First-principles data

Calculations on NiYGeSi (#63) with r2SCAN yield a unit cell volume of 268.3 Å³ and a number of atoms in the cell of 16.

Calculations on the barium ytterbium hafnium oxide BaYbHf2O6 (#26) with PBE yield a unit cell volume (20 atoms) of 280.8 Å³.

With r2SCAN+rVV10, we obtain for the mercury indium aluminum sulfide HgInAlS4 (#82) a unit cell volume of 338.5 Å³ and a number of atoms in the cell of 14.

Calculations on NaLuSO (Fdd2) with PET-OMAD-S+D3(BJ) (machine-learned potential) (remark: doubtful: the cell's symmetry or starting geometry may have kept it from a lower structure) yield a conventional cell volume (Z = 8) of 516.0 Å³.

Calculations on Sc4C2STe (Amm2) with HSE06 yield a conventional cell volume (16 atoms) of 265.8 Å³ and a volume per atom of 16.61 Å³.

Calculations on K3BrCl2 (P-3m1) with optB86b-vdW yield a unit-cell volume (Z = 1) of 192.2 Å³.

With PBEsol, we obtain for the palladium gold antimonide PdAuSb4 (#123) a cell volume V (6 atoms) of 147.4 Å³.

Calculations on the chromium iron arsenide CrFe3As3 (#12) with r2SCAN+rVV10 yield a unit cell volume of 417.8 Å³ and a number of formula units Z of 4.

Calculations on CuTaS3 (P21/m) with r2SCAN+rVV10 yield a volume of the conventional unit cell of 201.0 Å³ and a number of formula units Z of 2.

Calculations on InAlP2 (I-42d) with RPBE yield a cell volume of 383.5 Å³ and a number of formula units Z of 4.

Calculations on the tin germanide SnGe3 (#156) with r2SCAN+rVV10 yield a volume of the unit cell of 204.1 Å³ and a number of formula units Z of 2.

Calculations on MgHCl (#129) with r2SCAN yield a cell volume V (Z = 2) of 87.66 Å³.

With r2SCAN, we obtain for Cd2Pb8SeS5Te4 (#8) a unit cell volume (40 atoms) of 1150 Å³.

Calculations on the cesium calcium zirconium oxide Cs2CaZrO4 (#13) with r2SCAN+rVV10 yield a conventional cell volume of 279.0 Å³ and a number of formula units Z of 2.

Calculations on Pt3In (I4/mmm) with r2SCAN yield a unit cell volume (8 atoms) of 130.5 Å³.

Calculations on the lead mercury selenide PbHgSe2 (#12) with PET-MAD-S 1.6 (machine-learned potential) yield a volume of the conventional unit cell of 426.5 Å³ and a number of formula units Z of 4.